DFT results

RhPdAs, (10-10)-oriented slab, thickness ≈ 11 Å, indices referred to the ordered cell, Pt substituted for the outermost Pd by PBEsol+DMFT => electronic specific-heat coefficient γ 2.739 mJ/(mol K²)
ScPtPdZn(1 0 0) [I-4m2], 4.1 Å thick by PBEsol+DMFT => electronic specific-heat coefficient γ 5.556 mJ/(mol K²)
Ti3Zn2Ga [P-3m1] by PBEsol+DMFT => electronic specific-heat coefficient γ 17.292 mJ/(mol K²)
Zr3Fe2Rh [P4/mmm] by PBEsol+DMFT => electronic specific-heat coefficient γ 28.260 mJ/(mol K²)
Fe5B2Ga [I4/mcm] by PBEsol+DMFT => electronic specific-heat coefficient γ 90.48 mJ/(mol K²)
Ti2PdSi2 [Immm] by PBEsol+DMFT => electronic specific-heat coefficient γ 11.485 mJ/(mol K²)
HfFeIrGa(1 1 0) [F-43m], 8.7 Å thick by PBEsol+DMFT => electronic specific-heat coefficient γ 38.452 mJ/(mol K²)
Mo3AgO8 [C2/m] by PBEsol+DMFT => electronic specific-heat coefficient γ 12.29 mJ/(mol K²)
TiRu [Cmmm] by PBEsol+DMFT => electronic specific-heat coefficient γ 3.982 mJ/(mol K²)
Ni3In2Se2 shandite by PBEsol+DMFT => electronic specific-heat coefficient γ 10.535 mJ/(mol K²)
RuIr3 [I4/mmm] by PBEsol+DMFT => electronic specific-heat coefficient γ 9.076 mJ/(mol K²)
VSe2 [Pbca] by PBEsol+DMFT => electronic specific-heat coefficient γ 24.528 mJ/(mol K²)
BiTiO3 [R-3c] by PBEsol+DMFT => electronic specific-heat coefficient γ 7.005 mJ/(mol K²)
RhCo2 [P4/nmm], (001) surface, 10.4 Å film by PBEsol+DMFT => electronic specific-heat coefficient γ 43.65 mJ/(mol K²)
PtPdNi2 [R3m], (11-20) surface, 5.3 Å film by PBEsol+DMFT => electronic specific-heat coefficient γ 42.16 mJ/(mol K²)
VS2 [R3m] by PBEsol+DMFT => electronic specific-heat coefficient γ 11.304 mJ/(mol K²)